With Boltzmann equation in the hybrid HSE06, we obtain for monoclinic Ge2 O6 Sn1 (space group #15) (temperature: 300) a mean lattice thermal conductivity at 300 K by the Boltzmann equation in HSE06 of 3.69 W/(m K), a lattice thermal conductivity in its worst direction at 300 K by the Boltzmann equation in HSE06 of 2.66 W/(m K), a ratio of the best direction's lattice thermal conductivity to the worst's at 300 K by the Boltzmann equation in HSE06 of 1.89, a mean width of the phonons, as a share of their frequency, at 300 K by the Boltzmann equation in HSE06 of 2.73 % and a share of the lattice thermal conductivity that is tunnelling between modes at 300 K by the Boltzmann equation in HSE06 of 10.52 %.
Calculations on orthorhombic chromium orthovanadate (space group #63) (temperature: 300) with Boltzmann equation in the hybrid HSE06 (remark: without scattering by spins) yield a mean lattice thermal conductivity at 300 K by the Boltzmann equation in HSE06 of 28.59 W/(m K), a lattice thermal conductivity in its worst direction at 300 K by the Boltzmann equation in HSE06 of 27.11 W/(m K) and a ratio of the best direction's lattice thermal conductivity to the worst's at 300 K by the Boltzmann equation in HSE06 of 1.12.
With Boltzmann equation in the hybrid HSE06, we obtain for monoclinic As4 Ru1 (space group #12) (temperature: 300) a mean lattice thermal conductivity at 300 K by the Boltzmann equation in HSE06 of 32.12 W/(m K), a lattice thermal conductivity in its worst direction at 300 K by the Boltzmann equation in HSE06 of 23.64 W/(m K), a ratio of the best direction's lattice thermal conductivity to the worst's at 300 K by the Boltzmann equation in HSE06 of 1.70, a mean width of the phonons, as a share of their frequency, at 300 K by the Boltzmann equation in HSE06 of 0.23 % and a share of the lattice thermal conductivity that is tunnelling between modes at 300 K by the Boltzmann equation in HSE06 of 0.14 %.
With Boltzmann equation in the hybrid HSE06, we obtain for MgWO4 (space group C2/m) (temperature: 300) a mean lattice thermal conductivity at 300 K by the Boltzmann equation in HSE06 of 1.79 W/(m K), a lattice thermal conductivity in its worst direction at 300 K by the Boltzmann equation in HSE06 of 1.62 W/(m K), a ratio of the best direction's lattice thermal conductivity to the worst's at 300 K by the Boltzmann equation in HSE06 of 1.25, a mean width of the phonons, as a share of their frequency, in HSE06 at 300 K of 4.6 % and a share of the lattice thermal conductivity that is tunnelling between modes at 300 K by the Boltzmann equation in HSE06 of 23.43 %.
With Boltzmann equation in the hybrid HSE06, we obtain for orthorhombic Cu2 S1 Se2 Sn1 (space group #36) (temperature: 300) a mean lattice thermal conductivity at 300 K by the Boltzmann equation in HSE06 of 5.10 W/(m K), a lattice thermal conductivity in its worst direction at 300 K by the Boltzmann equation in HSE06 of 4.73 W/(m K), a ratio of the best direction's lattice thermal conductivity to the worst's at 300 K by the Boltzmann equation in HSE06 of 1.20, a mean width of the phonons, as a share of their frequency, at 300 K by the Boltzmann equation in HSE06 of 3.95 % and a share of the lattice thermal conductivity that is tunnelling between modes at 300 K by the Boltzmann equation in HSE06 of 2.34 %.